Compound & Space group & Case & Method & Remark & Result \\
\hline
RbCu$_3$Se$_2$ & P$\bar{3}$m1, no. 164 & - & HSE06 hybrid DFT & - & theoretical energy gap 2.29 eV \\
MgPtBi & F$\bar{4}$3m, no. 216 & - & r2SCAN meta-GGA & - & Drude plasma frequency 5.95 eV; Fermi velocity v$_F$ (rms) 9.09 ×10⁵ m/s; figure of merit ρ$_{0λ}$ 13.1 ×10⁻¹⁶ Ω m² \\
AgMgGaTe$_3$ & C222$_1$, no. 20 & - & r2SCAN meta-GGA & - & volume 31.7 Å³/atom \\
C$_8$H$_{11}$NO$_7$ & P$\bar{1}$, no. 2 & (10$\bar{1}$) surface, terminated by H$_2$O over H$_2$C$_2$O & r²SCAN+rVV10 & - & isotropic part of the surface stress tensor (positive for tension) 0.1 N/m \\
Mg$_2$TeO$_5$ & Cmcm, no. 63 & - & r²SCAN+D3(BJ)-ATM & - & lowest optical-branch frequency at the BZ center (negative for an imaginary mode) 96.26 1/cm; average electronic part of the relative permittivity 3.134; zero-frequency electronic refractive index (directional average) 1.770 \\
PbB$_2$O$_3$F$_2$ & P31m, no. 157 & neutral vacant fluorine site, 24-atom supercell & r²SCAN+rVV10 & - & mean radial displacement of the defect's first coordination shell (positive outward) 0.266 angstrom; maximum displacement of a host atom from its unrelaxed position 0.266 angstrom \\
Yb$_2$Cu$_2$In & P4/mbm, no. 127 & - & r2SCAN meta-GGA & One compound that might be among its lowest competing phases, Yb28In11 (structure by analogy, space group Imm2, with 39 atoms in its primitive cell), went uncalculated, so the energy above the hull may be too low & E$_{hull}$ 19 meV atom⁻¹ \\
Y$_3$Rh$_4$In & P4/mmm, no. 123 & - & r2SCAN meta-GGA & - & rigidity modulus 43.0 GPa; Young modulus 116 GPa; Poisson's ratio ν 0.35; density ρ 8.70 g cm⁻³; bulk modulus under hydrostatic loading 127 GPa; A^U 0.14 \\
Mg$_4$RhIn$_3$ & P4/mmm, no. 123 & - & r2SCAN meta-GGA & - & hyperbolic window width 0.00 eV; average interband contribution to Im(ε) in the 800–2500 nm range 41 \\
Mg$_2$TiRh$_2$ & Cmmm, no. 65 & - & r2SCAN meta-GGA & - & V$_{zz}$ at the Mg nucleus 0.74 ×10²¹ V/m²; η$_Q$(Mg) 0.81; magnitude of the Mg quadrupole coupling constant 3.55 MHz; maximum magnesium nuclear quadrupole resonance (NQR) frequency 0.969 MHz; V$_{zz}$ at the Ti nucleus 1.17 ×10²¹ V/m²; η$_Q$(Ti) 0.24 \\
CaSc$_2$SiO$_6$ & Cc, no. 9 & - & rigid-ion Morse (force field) & - & volume 12.6 Å³/atom \\
YRu$_2$Ge$_2$B & P4/mmm, no. 123 & - & r2SCAN meta-GGA & - & bulk modulus K 171 GPa \\
Na$_3$Li$_2$ReO$_6$ & C2/m, no. 12 & - & r2SCAN meta-GGA & - & theoretical minimum direct band gap 2.76 eV; theoretical band gap with SOC 2.61 eV \\
VBi & Cmcm, no. 63 & - & r²SCAN+rVV10 & - & volume 22.8 Å³/atom \\
FeNiB & Pnma, no. 62 & - & r2SCAN meta-GGA & - & V$_{zz}$ at the B nucleus 0.32 ×10²¹ V/m²; η$_Q$(B) 0.72; magnitude of the B quadrupole coupling constant 0.316 MHz; maximum boron nuclear quadrupole resonance (NQR) frequency 0.171 MHz \\
NbGa & Cmmm, no. 65 & - & WC & - & theoretical energy gap 0.00 eV \\
ordered As$_2$S$_{1.5}$Te$_{1.5}$ & - & two-dimensional crystal & r2SCAN meta-GGA & - & theoretical smallest direct gap 1.143 eV \\
C$_8$H$_{20}$Cu$_4$N$_2$O$_{18}$P$_4$ & P$\bar{1}$, no. 2 & - & r²SCAN+rVV10 & - & E$_f$ -0.92 eV per atom \\
Ca$_2$InIO$_6$ & R3, no. 146 & - & r2SCAN meta-GGA & - & lowest optical-branch frequency at the BZ center (negative for an imaginary mode) 86.76 1/cm \\
SrAgSCl & P4/nmm, no. 129 & - & SCAN0 & - & theoretical smallest direct gap 3.155 eV \\
K3NaAg2P2 & Pm & - & r²SCAN+rVV10 & - & E$_{hull}$ 19 meV atom⁻¹; energy of cohesion 2.58 eV per atom; density ρ 3.32 g cm⁻³ \\
In$_2$Ga$_3$Bi & C2/m, no. 12 & - & r2SCAN meta-GGA & - & shortest Ga–Ga bond length 2.50 angstrom; NN In–Ga separation 2.79 angstrom; NN Ga–Bi separation 3.05 angstrom \\
WCr$_2$PtC & P4/mmm, no. 123 & - & HSE06 hybrid DFT & - & theoretical energy gap 0.00 eV \\
Rh4GaAs & Pmc21 & - & r2SCAN meta-GGA & - & V$_{zz}$ at the Ga nucleus 3.97 ×10²¹ V/m²; η$_Q$(Ga) 0.45; magnitude of the Ga quadrupole coupling constant 16.4 MHz; maximum gallium nuclear quadrupole resonance (NQR) frequency 8.49 MHz; V$_{zz}$ at the As nucleus 5.90 ×10²¹ V/m²; η$_Q$(As) 0.35 \\